{"formula": "SrAgIn3", "sg": "I4mm", "xc": "DFT (r2SCAN)", "unit cell volume [Å³]": 267.3, "number of atoms in the cell": 10, "volume per atom [Å³]": 26.73}
{"formula": "hexagonal Zr₂Se", "sg": "P6₃/mmc, #194", "xc": "DFT (r2SCAN)", "cell volume [Å³]": 131.6, "number of atoms in the cell": 6, "volume per atom [Å³]": 21.94}
{"formula": "Nb2TeC", "sg": "Imm2", "xc": "DFT-PBEsol", "cell volume V [Å³]": 128.6, "number of atoms in the cell": 8, "volume per atom [Å³]": 16.07}
{"formula": "orthorhombic Rb₃Au", "sg": "Cmcm, #63", "xc": "r2SCAN+rVV10", "unit cell volume [Å³]": 858.2, "number of atoms in the cell": 16, "volume per atom [Å³]": 53.64}
{"formula": "monoclinic LiBeH₂(BH₄)", "sg": "C2, #5", "xc": "DFT (r2SCAN)", "cell volume V (Z = 2) [Å³]": 193.9}
{"formula": "hexagonal LiNbS₂", "sg": "P6̄m2, #187", "xc": "hybrid DFT (HSE06)", "cell volume V (Z = 1) [Å³]": 63.99, "volume per atom [Å³]": 16.00}
{"formula": "trigonal In₃Al₂GaSb₆", "sg": "P31m, #157", "xc": "DFT-PBEsol", "cell volume (12 atoms) [Å³]": 380.8, "volume per atom [Å³]": 31.73}
{"formula": "trigonal Tl₂TiF₆", "sg": "P3̄m1, #164", "xc": "DFT (r2SCAN)", "unit-cell volume [Å³]": 145.1, "number of formula units Z": 1}
{"formula": "LaAu4", "sg": "I4/mmm", "xc": "DFT-PBEsol", "unit cell volume [Å³]": 209.5, "number of formula units Z": 2}
{"formula": "TiNbGa2", "sg": "Pmmm", "xc": "SevenNet-l3i5 (machine-learned potential)", "conventional cell volume [Å³]": 64.44, "number of formula units Z": 1}
{"formula": "cubic TiTcNiAl", "sg": "F4̄3m, #216", "xc": "DFT-PBEsol", "volume of the unit cell (16 atoms) [Å³]": 211.7, "volume per atom [Å³]": 13.23}
{"formula": "cubic AuAl₅S₈", "sg": "F4̄3m, #216", "xc": "PBE+D4", "volume of the unit cell [Å³]": 1015, "number of formula units Z": 4, "volume per atom [Å³]": 18.12}